Calculated properties

monoclinic Mn₂PdNi₃ [P2/m] was studied in MACE-MPA-0 (machine-learned potential), where its cell volume V (Z = 1) equals 76.60 Å³ and its volume per atom equals 12.77 Å³. Within r2SCAN, NaSrFeH6 [F-43m] is found to have a unit-cell volume of 390.6 Å³ and a number of formula units Z of 4. cubic K₂TlIn [F4̄3m] was studied in PBEsol, where its unit-cell volume (16 atoms) equals 507.1 Å³. Within r²SCAN+U, monoclinic ordered SrLaTa₀.₅Nb₀.₅VO₆ [Pc] is found to have a volume of the conventional unit cell (40 atoms) of 513.6 Å³. Within PBEsol, trigonal Na₂CdSTe [P3m1] is found to have a volume of the unit cell (5 atoms) of 129.1 Å³. GaAlNSb [Pmm2] was studied in r2SCAN, where its cell volume V (4 atoms) equals 73.63 Å³. MgTi5B4N4 [R-3m] was studied in r2SCAN, where its conventional cell volume (hexagonal axes, Z = 3) equals 386.0 Å³. tetragonal germania was studied in optB86b-vdW, where its cell volume V (Z = 2) equals 57.20 Å³. monoclinic Cs₂AuGaH₆ [Cm] was studied in HSE06 (remark: doubtful: it relaxed to a cell whose proportions differ from the given one's by over 8%), where its volume of the unit cell equals 434.3 Å³ and its number of formula units Z equals 2. Zr3O3N2 [Cmcm] was studied in r2SCAN, where its unit cell volume (32 atoms) equals 458.6 Å³ and its volume per atom equals 14.33 Å³. tetragonal rubidium hydrogen sulfide (RbHS) [P4/nmm] was studied in r²SCAN+rVV10, where its unit cell volume (6 atoms) equals 136.2 Å³. monoclinic Sc₆PdZn₃ [P2₁/m] was studied in r2SCAN, where its unit cell volume equals 389.8 Å³ and its number of atoms in the cell equals 20. Within r2SCAN, rhombohedral Mg₂AuN [R3m] is found to have a unit cell volume (hexagonal axes, Z = 3) of 171.2 Å³ and a volume per atom of 14.26 Å³. orthorhombic La₃GaSe₆ [Cmc2₁] was studied in HSE06, where its unit cell volume equals 1184 Å³, its number of formula units Z equals 4 and its volume per atom equals 29.60 Å³. Within HSEsol, rock-salt potassium bromide [Fm3̄m] is found to have a volume of the conventional unit cell (Z = 4) of 281.0 Å³ and a volume per atom of 35.13 Å³. B2 barium selenide was studied in MS-PBEl, where its volume of the unit cell (2 atoms) equals 64.30 Å³. Within PBEsol, rhombohedral silver tantalate (AgTaO₃) [R3̄c] is found to have a unit cell volume (hexagonal axes) of 358.6 Å³ and a number of atoms in the cell of 30. Within r²SCAN+rVV10, hexagonal ordered MgTe₀.₂₅Se₀.₅S₀.₂₅ [P6₃/mmc] is found to have a unit-cell volume (16 atoms) of 335.0 Å³ and a volume per atom of 20.94 Å³. orthorhombic Ag₃Si [Cmmm] was studied in BEEF-vdW, where its unit-cell volume equals 142.1 Å³, its number of atoms in the cell equals 8 and its volume per atom equals 17.77 Å³. Within r2SCAN, ThCr2Si2-type GdIr₂Si₂ is found to have a cell volume V of 165.6 Å³ and a number of formula units Z of 2. orthorhombic gadolinium manganite was studied in r²SCAN+U, where its unit cell volume (Z = 4) equals 233.2 Å³ and its volume per atom equals 11.66 Å³. tetragonal Ti₂Ni₂IrPtAl₂ [P4̄m2] was studied in r2SCAN, where its cell volume V (Z = 1) equals 109.8 Å³. trigonal MgLaCo₂P₂ [P3̄m1] was studied in SevenNet-l3i5 (machine-learned potential), where its unit-cell volume (6 atoms) equals 94.44 Å³. Within WC, zinc-blende MgSe [F-43m] is found to have a volume of the unit cell of 213.6 Å³, a number of atoms in the cell of 8 and a volume per atom of 26.70 Å³. Within PET-OMat-S (machine-learned potential), hexagonal Y₃Co₂In₄ [P6̄] is found to have a unit cell volume (9 atoms) of 196.8 Å³ and a volume per atom of 21.87 Å³. MgRuO4 [Pnc2] was studied in LDA, where its cell volume (12 atoms) equals 121.5 Å³ and its volume per atom equals 10.12 Å³. hexagonal KH₃PO₄F [P6₃] was studied in r²SCAN+rVV10, where its volume of the unit cell equals 211.6 Å³ and its number of formula units Z equals 2. MgZrZn [P4/nmm] was studied in SOGGA11, where its volume of the conventional unit cell equals 124.7 Å³, its number of atoms in the cell equals 6 and its volume per atom equals 20.78 Å³. orthorhombic Li₃AuTe₂ [Ibam] was studied in HSE06, where its cell volume equals 588.5 Å³, its number of formula units Z equals 4 and its volume per atom equals 24.52 Å³. Within r²SCAN+rVV10, K2Ge2O5 [Cc] is found to have a cell volume of 1756 Å³ and a number of atoms in the cell of 108. CO2-III [Cmce] was studied in LDA, where its cell volume (Z = 4) equals 148.3 Å³ and its volume per atom equals 12.36 Å³. Within MS2, Ba [Im-3m] is found to have a cell volume V of 127.3 Å³ and a number of atoms in the cell of 2.